DFT results

HSE06@PBE predicts that 2H-CSi in P6₃mc (-1.5% isotropic strain within the (0001) plane) has a theoretical band gap of 3.00 eV. In experiments on unstrained CSi (2H, P63mc), the band gap is 3.3 eV (298 K, indirect, approximate).